DFT results

InKOSe (space group Pmm2), under uniaxial strain of +2.4% in the [100] direction / PBEsol / d_max from In to its first coordination shell 2.140 Å / mean ε_trans -0.451 %
TaHfSi (space group P4/nmm) / PBE / net magnetization 0.00 Bohr magnetons per atom
O3-sodium cobalt oxide / r2SCAN+rVV10 / formation energy per atom -1.63 eV atom⁻¹
CsCl-type PdMg, neutral Mg(Pd) defect, 32-atom supercell, Mg-rich conditions / MACE-MPA-0 (machine-learned potential) / energy of formation 0.04 eV
silver(II) fluoride (AgF2) (space group Cmce) / a study of an altermagnet's splitting in HSE06 (with r2SCAN's k-mesh correction) / average altermagnetic spin splitting (HSE06) 0.052 eV
c-boron nitride, at a pressure of 4 GPa / PBEsol on HSE06 bands + SOC / isotropic average of the electron mobility at T = 300 K 1239 cm2/V·s / 300 K hole mobility μ_p, avg. over crystal directions 368.9 cm2/V·s [lab value: BN (cubic, F-43m): hole mobility 500 cm²/(V s) (300 K, p-type, acceptor concentration 5e18 cm-3); BN (zincblende, F-43m): electron mobility 200 cm²/(V s) (n-type, highest achieved, donor density 6e16 cm-3)]
Ni2SmCa2 (space group C2/m), (001) surface plane / PET-MAD, on structures that it relaxed and DFT didn't (remark: on (001), nearest to Ni) / energy barrier for N2(ads) dissociation from a machine learning force field (MLFF), with structures optimised by the same model 0.24 eV / E_TS for N2 dissociation (relaxed and evaluated with an ML potential) -1.53 eV / dissociative adsorption energy of N2 with fragments on neighboring sites, relaxed and evaluated with a machine-learned potential -2.87 eV
trigonal magnesium antimonide, ε_biax = +3% in the (0001) plane, all other strains zero / PBEsol / elastic strain energy 15.52 meV atom⁻¹ / direction-averaged in-plane stress σ_ip (positive for tension) 3.003 GPa
Rb2SiF6 (space group Fm-3m) / HSE06 / calculated band gap 9.80 eV
Fe4YB4 (space group P42/nmc) / r2SCAN / formation energy per atom -0.26 eV atom⁻¹
PbAu3K3Po (space group R3m) / HSE06 / calculated band gap 0.70 eV
ordered KSn0.5Ge0.5F3 (space group Pm) / an optimally tuned hybrid (PBE-based) / tuned short-range exact-exchange mixing parameter 46.8 % / Wannier spread Ω of the orbital used for tuning 4.50 Å²